Simulation summary

Cd2ZnSeTeS (Cc) by HISS -> unit cell volume (Z = 4) 649.5 Å³
LiCsBr2 (P4/nmm) by PET-OMat-S (machine-learned potential) -> unit cell volume (8 atoms) 277.5 Å³
Al3Ni4Nb2Ge3 (I4/mmm) by MACE-MPA-0 (machine-learned potential) -> unit cell volume (Z = 2) 329.8 Å³
Rb2SiGeH6 (Pm) by DFT (LDA) -> unit cell volume (10 atoms) 162.0 Å³
Ag (C2/m) by r²SCAN+rVV10 -> unit cell volume 1320 Å³, number of atoms in the cell 72
mercury(II) selenide (Pnma) by PET-OMat-S+D3(BJ) (machine-learned potential) -> unit cell volume (8 atoms) 219.8 Å³
AgNi3In (P-1) by DFT-PBEsol -> unit cell volume 136.4 Å³, number of atoms in the cell 10
SnMg2SiO6 (R3) by MACE-MPA-0 (machine-learned potential) -> unit cell volume (hexagonal axes) 310.5 Å³, number of formula units Z 3